PBEsol+DMFT predicts that Zr₂TiAg₃ (P4/mmm, No. 123) (at the lattice parameters of Zr₂TiZn₃) has a long-time d-shell moment in the paramagnet (maximum over sites) of 0.648 Bohr magnetons, a largest instantaneous d-electron local moment of 1.780 Bohr magnetons and a quasiparticle mass enhancement 1/Z of 1.289.
PBEsol+DMFT predicts that Co2PdFe9 (P4/mmm) has a long-time d-shell moment in the paramagnet (maximum over sites) of 2.208 Bohr magnetons and a largest instantaneous d-electron local moment of 2.565 Bohr magnetons.
PBEsol+DMFT gives TiRhP (F-43m) a long-time d-shell moment in the paramagnet (maximum over sites) of 0.077 Bohr magnetons and a largest instantaneous d-electron local moment of 1.548 Bohr magnetons.
PBEsol+DMFT predicts that Zr4TiCrN6 (P3m1) has a long-time d-shell moment in the paramagnet (maximum over sites) of 1.997 Bohr magnetons and a largest instantaneous d-electron local moment of 2.493 Bohr magnetons.